DFT-r2SCAN gives Fe2RuPd in Fm-3m a formation energy from the elements of 0.0 eV/atom.
DFT-PBEsol gives Ba₃FeO₉Sn₂ in P-3m1 a formation energy from the elements of -2.2 eV/atom.
DFT-r2SCAN gives B₆Hf₂Ti in P6/mmm a formation energy from the elements of -1.1 eV/atom.
SevenNet-0 (machine-learned potential) gives CeCoC2 in Cc a formation energy from the elements of -0.4 eV/atom.
DFT-r2SCAN gives CuGeSm in P4/nmm (remark: not the ground state; doubtful: it includes the strain energy of another functional's geometry) a formation energy from the elements of -0.6 eV/atom.
DFT-r2SCAN predicts that Au₂Ga₂HfSc in P-6m2 has a formation energy from the elements of -0.7 eV/atom.
r2SCAN+rVV10 gives Ca₂Cl₆Hg in C2/m a formation energy from the elements of -2.1 eV/atom.
r2SCAN+rVV10 gives IrNiSe₄ in C2/m a formation energy from the elements of -0.3 eV/atom.